formula, symmetry, theory, result
Y2GaSi2, "Immm, no. 71", optB88-vdW, volume of the unit cell 206.1 Å³; number of atoms in the cell 10
Ge2ZrNbO6, "Amm2, no. 38", DFT (r2SCAN), volume of the unit cell 275.5 Å³; number of atoms in the cell 20
Cs3SrPu2O9, "Cm, no. 8", r²SCAN+U, volume of the unit cell (Z = 2) 537.6 Å³
GeIrSe, "P2_1/c, no. 14", r²SCAN+rVV10, volume of the unit cell (12 atoms) 215.3 Å³
Zr6CoRu3Sn6, "P-6, no. 174", DFT (r2SCAN), volume of the unit cell 317.7 Å³; number of atoms in the cell 16
Ca2Ni3CuSn4, P-4m2, DFT (r2SCAN), volume of the unit cell (Z = 1) 199.4 Å³
AlGaZnO4, "Cm, no. 8", DFT-PBEsol, volume of the unit cell 144.8 Å³; number of formula units Z 2; volume per atom 10.34 Å³
CsCu(BF4)F2, "Cmcm, no. 63", DFT (r2SCAN), volume of the unit cell 592.9 Å³; number of formula units Z 4
Co2AuS4, Fd-3m, DFT (r2SCAN), volume of the unit cell (56 atoms) 902.2 Å³; volume per atom 16.11 Å³
Ba2ZrPbO6, "P4/mmm, no. 123", DFT-PBE, volume of the unit cell (10 atoms) 157.7 Å³
Mg7Se6Te, "R3m, no. 160", DFT (r2SCAN), volume of the unit cell (hexagonal axes) 1146 Å³; number of atoms in the cell 42
Ga2Sn2S5, Pna21, hybrid DFT (HSE06), volume of the unit cell 880.9 Å³; number of formula units Z 4
Y6NiSi2, "P-62m, no. 189", optB86b-vdW, volume of the unit cell (Z = 1) 215.9 Å³
AsTeS, P-1, optB86b-vdW, volume of the unit cell 162.3 Å³; number of formula units Z 2
Ga2SSe, P-6m2, PBE+D3(BJ), volume of the unit cell (8 atoms) 183.9 Å³
Cu6SnWSe4S4, Imm2, r²SCAN50, volume of the unit cell 689.4 Å³; number of atoms in the cell 32
Ti3Ta3Si4, "Amm2, no. 38", DFT (r2SCAN), volume of the unit cell 306.7 Å³; number of formula units Z 2
WB4, "P6_3/mmc, no. 194", HSEsol, volume of the unit cell 80.90 Å³; number of formula units Z 2
Au2HfCl2Br4, "C2/m, no. 12", DFT (r2SCAN), volume of the unit cell 612.5 Å³; number of formula units Z 2
TiMo3, "Fm-3m, no. 225", DFT-PBEsol, volume of the unit cell (Z = 4) 243.8 Å³
Ca2MgAg4In3, "P-4m2, no. 115", DFT (LDA), volume of the unit cell (Z = 1) 222.1 Å³; volume per atom 22.21 Å³
TaPd3, "Fmmm, no. 69", DFT-PBEsol, volume of the unit cell (Z = 4) 238.9 Å³
BiTe, "Fm-3m, no. 225", DFT (LDA), volume of the unit cell (Z = 4) 260.7 Å³
Ni4GaGe3, "Im-3m, no. 229", DFT-PBEsol, volume of the unit cell 197.5 Å³; number of atoms in the cell 16
Li3PO4, "I-42m, no. 121", DFT (LDA), volume of the unit cell 146.2 Å³; number of atoms in the cell 16
Au3Ag2In2Sn3, C2/m, DFT-PBEsol, volume of the unit cell 451.0 Å³; number of atoms in the cell 20
CsRb3N6I2, "P4, no. 75", DFT (r2SCAN), volume of the unit cell 331.5 Å³; number of formula units Z 1; volume per atom 27.63 Å³
Y4SiSb2Br, Pmmm, DFT (r2SCAN), volume of the unit cell 226.5 Å³; number of atoms in the cell 8
InAlSb2, "P-4m2, no. 115", DFT-PBEsol, volume of the unit cell 127.3 Å³; number of formula units Z 1
CaSi2Ge2, "P-3m1, no. 164", MACE-MPA-0 (machine-learned potential), volume of the unit cell 105.9 Å³; number of formula units Z 1; volume per atom 21.18 Å³
Cd3Sn, "Pm-3m, no. 221", DFT-PBEsol, volume of the unit cell 90.75 Å³; number of formula units Z 1
PbS2, "I4/mcm, no. 140", SevenNet-l3i5 (machine-learned potential), volume of the unit cell (Z = 4) 291.1 Å³; volume per atom 24.26 Å³